First-principles data

Rb3LiCd2H8 (P-3m1) was studied in hybrid DFT (HSE06), where its theoretical band gap equals 4.70 eV.
AlCoRuZr (F4̄3m) was studied in PBEsol+SOC, where its theoretical band gap equals 0.00 eV.
GeMnSe₄ (C2/m) (using the MnGeS₄ cell parameters) was studied in DFT (r2SCAN), where its theoretical band gap equals 0.00 eV.
Within hybrid DFT (HSE06), Br₄Cl₄Ga₂Mn (C2/m) is found to have a theoretical band gap of 4.22 eV.
Within hybrid DFT (HSE06), FeNaO₃ (Cmcm) is found to have a theoretical band gap of 0.47 eV.
ordered Cs₁.₅Rb₀.₅Se (P4̄m2) (using the Cs₃RbS₂ cell parameters) was studied in DFT (LDA), where its theoretical band gap equals 1.94 eV.
AgCa₂Cu₃Ni₆ (Imm2) was studied in DFT (r2SCAN), where its theoretical band gap equals 0.00 eV.
Within hybrid DFT (HSE06), Sr4MnRuO8 (P4/mmm) is found to have a theoretical band gap of 0.00 eV.
Within AM05, Ba2TiNbO6 (P4/mmm) (+3.38% shear strain between [100] and [001]) is found to have a theoretical band gap of 0.00 eV.
Ag₂CuIn₄Ni (P6̄m2) (SL with (m, n) = (2, 2)) was studied in DFT (PBEsol), where its theoretical band gap equals 0.00 eV.
Experimentally, Au0.5Pt0.5 (alloy) has a band gap of 0 eV (metallic, no gap). AuPt (R3̄m) was studied in r2SCAN+rVV10, where its theoretical band gap equals 0.00 eV.
Within DFT (r2SCAN), CrCuPt₂ (I4/mmm) is found to have a theoretical band gap of 0.00 eV.
Experiment gives unstrained HfO4Si (amorphous) a band gap of 6.0 eV. Within hybrid DFT (HSE06), hafnon (HfO₄Si) (uniaxial strain ε = -1% along [001]) is found to have a theoretical band gap of 7.25 eV.
Li₂MnO₆Pt (C2) was studied in hybrid DFT (HSE06), where its theoretical band gap equals 0.89 eV.
CuScSe₃Sr (Cmcm) was studied in hybrid DFT (HSE06), where its theoretical band gap equals 1.55 eV.
Within hybrid DFT (HSE06), Ba₃In₂O₅Te (P4/mmm) is found to have a theoretical band gap of 0.69 eV.
Within hybrid DFT (HSE06), HfSc₂Te₄ (C2/m) is found to have a theoretical band gap of 0.00 eV.
Br₈Ga₂NaU (P2/m) was studied in hybrid DFT (HSE06), where its theoretical band gap equals 0.24 eV.
Within AM05, RbKAg2Te2 (C2/m) is found to have a theoretical band gap of 0.43 eV.
AlInIr₂Mg₂Ti₂ (P4̄m2) (under biaxial strain of -0.5% in the (001) plane) was studied in DFT (LDA), where its theoretical band gap equals 0.75 eV.
Within HSE03, F₆PdTl₂ (Fm3̄m) (uniaxial strain ε = -0.75% along [110]) is found to have a theoretical band gap of 2.71 eV.
PoSe (P1) was studied in r2SCAN+rVV10, where its theoretical band gap equals 0.49 eV.
In experiments on Eu3S4 (I-43d), the optical gap is 1.7 eV (Th3P4 type, optical absorption edge). Within PBE0, Eu₃S₄ (I4̄3d) is found to have a theoretical band gap of 0.00 eV.
PbSnTe₂ (P4/mmm) was studied in rev-vdW-DF2 (remark: doubtful: the gap is so narrow that the bands may be crossed or inverted), where its theoretical band gap equals 0.08 eV.